Crystal  Symmetry  Functional  Result
SrPbCuO₃  Imm2  MACE-MPA-0 (machine-learned potential)  unit cell volume 183.1 Å³; number of atoms in the cell 12
BaLu₂O₄  Pnma  hybrid DFT (HSE06)  unit cell volume 416.9 Å³; number of atoms in the cell 28; volume per atom 14.89 Å³
SnTiBr₆  Fm3̄m  SevenNet-0 (machine-learned potential)  unit cell volume 1372 Å³; number of formula units Z 4
NaHgInBr₆  P312  DFT (r2SCAN)  unit cell volume (Z = 1) 280.0 Å³
ScTi₃N₄  R3̄m  DFT (r2SCAN)  unit cell volume (hexagonal axes, Z = 3) 237.1 Å³
Ta₁₂IrRh₃  Fm3̄  DFT (r2SCAN)  unit cell volume 1089 Å³; number of formula units Z 4
Sc₃AsS  P2₁/m  DFT (r2SCAN)  unit cell volume (Z = 2) 203.8 Å³
Ag₃AlF₈  C222  DFT-PBEsol  unit cell volume (24 atoms) 369.3 Å³
TiCoPtAl  Pmmm  DFT-PBEsol  unit cell volume 53.97 Å³; number of formula units Z 1
Pd₄CdAg₂  Immm  hybrid DFT (HSE06)  unit cell volume (14 atoms) 228.3 Å³
Tl₂MgF₄  I4/mmm  DFT (r2SCAN)  unit cell volume (Z = 2) 228.5 Å³; volume per atom 16.32 Å³
Sn₂Ge₃Si₃  Pm  DFT (r2SCAN)  unit cell volume 196.5 Å³; number of atoms in the cell 8; volume per atom 24.57 Å³
WRe  Pm3̄m  DFT-PBE  unit cell volume (Z = 1) 31.36 Å³; volume per atom 15.68 Å³
HgZn4S3Se2  R3m  DFT-PBEsol  unit cell volume (hexagonal axes) 648.5 Å³; number of atoms in the cell 30
Cu₂ZnTcO₆  P1̄  DFT (r2SCAN)  unit cell volume (Z = 2) 271.2 Å³
MnP-type nickel monosilicide  -  MACE-MPA-0 (machine-learned potential)  unit cell volume 96.61 Å³; number of formula units Z 4; volume per atom 12.08 Å³
Ti₃InN₄  Pm3̄m  DFT-PBEsol  unit cell volume 81.38 Å³; number of formula units Z 1
Fe₂₃O₂₅  P1̄  r2SCAN+U  unit cell volume (48 atoms) 496.3 Å³; volume per atom 10.34 Å³
Ni₅O₈  R3̄m  r2SCAN+U  unit cell volume (hexagonal axes, Z = 3) 399.8 Å³
ε1-Cu3Ge  Pmmn  DFT (r2SCAN)  unit cell volume 99.09 Å³; number of formula units Z 2; volume per atom 12.39 Å³
Zn₁₅BeTi₁₆O₄₈  R3  r2SCANh  unit cell volume (hexagonal axes, 240 atoms) 2426 Å³; volume per atom 10.11 Å³
In₃BiTe₄  I4/mmm  DFT-PBEsol  unit cell volume 488.9 Å³; number of formula units Z 2
cubic aluminium trifluoride  -  r2SCAN+D3(BJ)  unit cell volume (4 atoms) 47.02 Å³
Ga₃SiCP₂N  Pm  DFT-PBEsol  unit cell volume (Z = 1) 119.2 Å³